Calculations on Ti2RuAl [Immm, No. 71] with MACE-MPA-0 (machine-learned potential) yield a formation enthalpy of -0.53 eV/atom. Calculations on Cu2Nb4O11 [Cc, No. 9] with r2SCAN+U yield a formation enthalpy of -2.54 eV/atom. With r2SCAN+rVV10, we obtain for Na2GeSe3 [P21/c, No. 14] a formation enthalpy of -0.89 eV/atom. With r²SCAN, we obtain for Cu4P [I-42m] a formation enthalpy of 0.01 eV/atom. Calculations on Hf3S4Te2 [P-3m1, No. 164] with r2SCAN+rVV10 (remark: doubtful: it includes the strain energy of another functional's geometry) yield a formation enthalpy of -1.56 eV/atom. With PET-OMat-S (machine-learned potential), we obtain for ZrMg2Ga [I4/mmm, No. 139] a formation enthalpy of -0.10 eV/atom. Calculations on CsBeAuS2 [Cmme, No. 67] with r2SCAN+rVV10 yield a formation enthalpy of -1.02 eV/atom. With r²SCAN, we obtain for Na3Cd2Cl7 [Cmc21, No. 36] a formation enthalpy of -1.72 eV/atom. With r²SCAN, we obtain for TiTa2W [P4/mmm, No. 123] a formation enthalpy of -0.01 eV/atom. Calculations on NaCaSbCl6 [P312] with DFT-LDA (remark: doubtful: it includes the strain energy of another functional's geometry) yield a formation enthalpy of -1.76 eV/atom. With r²SCAN, we obtain for La2YAl3 [Cmmm, No. 65] a formation enthalpy of -0.40 eV/atom. With TM, we obtain for Ti5Ru3 [P4/mmm, No. 123] (remark: doubtful: it includes the strain energy of another functional's geometry) a formation enthalpy of -0.59 eV/atom. Calculations on La2PdCu3 [Pmm2, No. 25] with GGA-PBEsol yield a formation enthalpy of -0.34 eV/atom. Calculations on C13H15NO4S [P21, No. 4] with r2SCAN+rVV10 yield a formation enthalpy of -0.26 eV/atom. With r2SCAN+rVV10, we obtain for Cs2Ac2PaS6 [C2/m] a formation enthalpy of -2.10 eV/atom. Calculations on BaAs [P63/mmc] with vdW-DF-C09 yield a formation enthalpy of -1.13 eV/atom. Calculations on CaBiO3 [R3, No. 146] with r²SCAN yield a formation enthalpy of -2.00 eV/atom. Calculations on MgSe [P42/mnm, No. 136] with SevenNet-0 (machine-learned potential) yield a formation enthalpy of -1.23 eV/atom. Experimentally, MgSe (phase not stated) has a formation enthalpy of -272.9 kJ/mol. With PBE+D3, we obtain for SrGa2O4 [P21/c] a formation enthalpy of -2.28 eV/atom. Calculations on GaAl3N2Sb2 [P-4m2, No. 115] with HSE (remark: doubtful: it includes the strain energy of another functional's geometry) yield a formation enthalpy of -0.54 eV/atom. With DFT-LDA, we obtain for RuIrCo [P3m1, No. 156] a formation enthalpy of 0.04 eV/atom. Calculations on BaGa3Mg [I4mm, No. 107] with HSE yield a formation enthalpy of -0.37 eV/atom. With r²SCAN, we obtain for Pd5P2 [C2/c] a formation enthalpy of -0.49 eV/atom. Calculations on GeSi10C3 [R3m, No. 160] with DFT-LDA (remark: doubtful: it includes the strain energy of another functional's geometry) yield a formation enthalpy of 0.62 eV/atom.